Calculated properties

formula; symmetry; case; theory; result
Pd2Al; Pnma; Al 2p core level, reference: aluminium, in space group 225; r²SCAN; "Fermi-referenced EB 72.57 eV; core-level shift -0.13 eV; core-level shift excluding final-state screening -0.48 eV; final-state contribution to the core-level shift 0.35 eV"
tetragonal As1 Cr1 Pd5; P4/mmm, tetragonal; Pd 3d core-level photoemission, reference: palladium, in space group 225; r²SCAN; "Fermi-referenced EB 336.04 eV; core-level shift 0.96 eV; core-level shift excluding final-state screening 0.42 eV; final-state contribution to the core-level shift 0.54 eV"
A15 Cr3Ge; -; Cr 2p core-level photoemission, reference: chromium, in space group 229; r²SCAN; "Fermi-referenced EB 573.64 eV; core-level shift -0.62 eV; core-level shift excluding final-state screening -0.51 eV; final-state contribution to the core-level shift -0.10 eV"
cubic Ge7 Ir3; Im-3m, cubic; Ir 4f core-level photoemission, reference: iridium, in space group 225; r²SCAN; "Fermi-referenced EB 61.11 eV; core-level shift 0.31 eV; core-level shift excluding final-state screening -0.04 eV; final-state contribution to the core-level shift 0.35 eV"
cubic C8 Ta1 Ti7; Fm-3m, cubic; Ta 4f7/2 core-level photoemission; HSE; Fermi-referenced EB 22.91 eV
τ4-FeAl3Si2; Pbcn, orthorhombic; Si 2p core-level photoemission, reference: silicon, in space group 227; r²SCAN; "Fermi-referenced EB 98.95 eV; core-level shift 0.16 eV; core-level shift excluding final-state screening 0.59 eV; final-state contribution to the core-level shift -0.43 eV"
ScPd2In4; P4/mmm; In 3d core level, reference: indium, in space group 139; r²SCAN; "Fermi-referenced EB 443.77 eV; core-level shift -0.13 eV; core-level shift excluding final-state screening -0.17 eV; final-state contribution to the core-level shift 0.04 eV"
L12 TaCo3; -; Ta 4f core-level photoemission, reference: tantalum, in space group 229; r²SCAN; "Fermi-referenced EB 22.62 eV; core-level shift 1.02 eV; core-level shift excluding final-state screening 0.76 eV; final-state contribution to the core-level shift 0.26 eV"
MgAu5Al; P4/mmm; Al 2p core level, reference: aluminium, in space group 225; r²SCAN; "Fermi-referenced EB 72.91 eV; core-level shift 0.21 eV; core-level shift excluding final-state screening -0.07 eV; final-state contribution to the core-level shift 0.28 eV"
monoclinic C5 Hf1 Ta5; C2/m, monoclinic; Hf 4f core-level photoemission, reference: hafnium, in space group 194; r²SCAN; "Fermi-referenced EB 14.27 eV; core-level shift 0.07 eV; core-level shift excluding final-state screening -0.53 eV; final-state contribution to the core-level shift 0.60 eV"
tetragonal Al4 Sc1 Ta2; I4/mmm, tetragonal; Sc 2p3/2 core-level photoemission; HSE; Fermi-referenced EB 398.41 eV
orthorhombic Cu2 Ge1 Te3; Imm2, orthorhombic; Cu 2p core-level photoemission, reference: copper, in space group 225; r²SCAN; "Fermi-referenced EB 932.81 eV; core-level shift 0.11 eV; core-level shift excluding final-state screening -0.43 eV; final-state contribution to the core-level shift 0.54 eV"